Compound, Symmetry, Functional, Remark, Result
ordered Mo0.25W0.75, #40, DFT (PBEsol), -, calculated bandgap energy 0.00 eV
NbVSi, #156, AM05, doubtful: it includes the strain energy of another functional's geometry, formation enthalpy 0.03 eV atom⁻¹